First-principles data

1. MnCuHg2 (P4/mmm): DFT-PBE volume of the conventional unit cell (4 atoms) 70.49 Å³
2. MgHg3Ge2Se8 (C2): DFT-PBE volume of the conventional unit cell (28 atoms) 781.9 Å³
3. Cs2AuRhI6 (Fm-3m): r2SCAN+rVV10 volume of the conventional unit cell (Z = 4) 1450 Å³
4. Mg2Ni3B (R-3m): DFT-r2SCAN volume of the conventional unit cell (hexagonal axes) 207.0 Å³, number of formula units Z 3, volume per atom 11.50 Å³
5. BeZn4S5 (I-4m2): DFT-HSE06 volume of the conventional unit cell (20 atoms) 375.0 Å³
6. Nb6MoPt (Pm-3): DFT-r2SCAN volume of the conventional unit cell (8 atoms) 139.8 Å³, volume per atom 17.48 Å³
7. GaSiO3 (P-31m): DFT-PBEsol volume of the conventional unit cell 115.0 Å³, number of atoms in the cell 10, volume per atom 11.50 Å³
8. Mg2AgAlSe4 (I-42m): HISS volume of the conventional unit cell 405.9 Å³, number of formula units Z 2, volume per atom 25.37 Å³
9. BeTe (F-43m): r2SCAN+rVV10 volume of the conventional unit cell 179.1 Å³, number of formula units Z 4
10. Zr2Te (P63/mmc): SCAN volume of the conventional unit cell (6 atoms) 145.5 Å³
11. W3TiN4 (Pm): DFT-r2SCAN volume of the conventional unit cell (Z = 1) 91.67 Å³
12. InN (F-43m): GFN1-xTB (tight binding) volume of the conventional unit cell 139.3 Å³, number of atoms in the cell 8, volume per atom 17.41 Å³